Simulation summary

At the r²SCAN+D4 level, hexagonal GST147 in P-3m1, no. 164 shows a net spin moment of 0.00 μ_B/atom.
According to r²SCAN+rVV10 shifted to the HSE06 gap, K2PdAs2 in Cmcm, no. 63 has a real part of the refractive index for E ∥ a at 589 nm of 3.48, an index of refraction for b-polarized light (589 nm) of 4.12 and a refractive index at 589 nm for light polarized along c of 4.39.
According to r2SCAN meta-GGA, UPb in I41/amd, no. 141 has a real part of the dielectric constant at a wavelength of 633 nm of 4.4 and an imaginary part of the relative permittivity at 633 nm of 26.
At the r2SCAN meta-GGA level, NbVNi14 in P4/mmm, no. 123 shows a net spin moment of 0.29 μ_B/atom.
At the DFT (PBEsol) level, SrCaS2 in R-3m, no. 166 (remark: without LO-TO splitting) shows a top zone-centre optical mode of 255 cm^-1.
According to r²SCAN + SOC, p-type transport in cubic sodium monosulfide has a S (600 K, doping 1e+18 cm⁻³) of 876 uV/K, a S (600 K, doping 1e+19 cm⁻³) of 678 uV/K, a S (600 K, doping 1e+20 cm⁻³) of 480 uV/K and a S (600 K, doping 1e+21 cm⁻³) of 284 uV/K.
According to r2SCAN meta-GGA, LaCuAs in P63/mmc, no. 194 has a La 5d PDOS at EF (states/eV/La atom) of 1.72, a La 4f PDOS at EF (states/eV/La atom) of 0.097, a Cu 3d PDOS at EF (states/eV/Cu atom) of 0.13, an As 4s PDOS at EF (states/eV/As atom) of 0.003 and an As 4p PDOS at EF (states/eV/As atom) of 0.098.
At the PBE0 level, In2VF6 in C2/m, no. 12 (ferromagnetic (010) sheets with alternating magnetization) shows a highest spin moment of any atom of 1.005 μ_B.
At the DFT-LDA level, Y2Sc6O in Fm-3m, no. 225 shows a calculated VBM–CBM gap of 0.00 eV.
At the r2SCAN meta-GGA level, the marcasite ferrous disulfide(010) surface in Pnnm, no. 58 (S termination above Fe) shows an outward relaxation of surface S atoms relative to the slab center of 0.01 Å.
According to r2SCAN meta-GGA, BaIn11 in I41/amd, no. 141 has a shortest In–In bond length of 3.00 Å and a minimum Ba–In interatomic distance of 3.90 Å.
According to r²SCAN+rVV10, Cs3NaAu2As2 in Pm, no. 6 has a mean atomic volume of 33.3 Å³ per atom.
At the HSE06 + SOC level, CB electrons in CaMg2As2 in P-3m1, no. 164 shows a highest power factor normalised by the relaxation time at 300 K of 21 ×10¹⁰ W/(m K² s), a highest power factor normalised by the relaxation time at 600 K of 50 ×10¹⁰ W/(m K² s) and a highest power factor normalised by the relaxation time at 900 K of 81 ×10¹⁰ W/(m K² s).
At the PET-OMAD-S (machine-learned potential) level, Au2AgIn in P4/mmm, no. 123 (remark: without LO-TO splitting) shows a top zone-centre optical mode of 145 cm^-1.
At the r2SCAN meta-GGA level, Yb8Tl3 in P-1, no. 2 shows a minimum Yb–Tl interatomic distance of 3.08 Å.
At the DFT (PBEsol) level, TaAsSe in P4/nmm, no. 129 (lattice parameters set to UAsSe values) shows a mean nearest-neighbour (NN) spacing of 2.795 Å and a mean bond length between the Ta site and its 9 nearest neighbours of 2.895 Å.